DFT results

- Bi4 S3 Te3 [Cm]: PET-OMat-S+D3(BJ) (machine-learned potential) volume of the unit cell (20 atoms) 585.5 Å³, volume per atom 29.28 Å³
- Mn1 Rh1 Sn1 Ti1 [F-43m]: PET-OMat-S (machine-learned potential) cell volume V 240.3 Å³, number of formula units Z 4
- C4 Hf1 Zr5 [C2/m]: r2SCAN cell volume 310.6 Å³, number of atoms in the cell 20, volume per atom 15.53 Å³
- TaNbZn [P4/nmm]: HSE06 conventional cell volume (6 atoms) 103.1 Å³
- rock-salt lithium chloride: PET-OMat-S+D3(BJ) (machine-learned potential) unit cell volume 127.0 Å³, number of atoms in the cell 8, volume per atom 15.88 Å³
- Cu1 Ni2 Sn4 [R-3m]: AM05 volume of the conventional unit cell (hexagonal axes, Z = 3) 389.3 Å³
- Ba1 Ga4 Te7 [Pmn21]: r²SCAN+rVV10 volume of the unit cell (24 atoms) 786.7 Å³
- VTcCl6 [P-31m]: r²SCAN+U+rVV10 volume of the conventional unit cell (Z = 1) 199.8 Å³